When tungsten dinitride (space group P-6m2, no. 187) (+1.2% (10-10) biaxial strain) is calculated with GGA-PBEsol (remark: without LO-TO splitting), the highest phonon wavenumber at q = 0 (without LO–TO splitting) is 1031 1/cm. We ran PET-OMAD-S (machine-learned potential) on Sc4SiSe3 (space group I4/mmm, no. 139) (uniaxial strain ∥ [100]: +2%, transverse dimensions constant) (remark: without LO-TO splitting) and found that its highest phonon wavenumber at q = 0 (without LO–TO splitting) is 364 1/cm.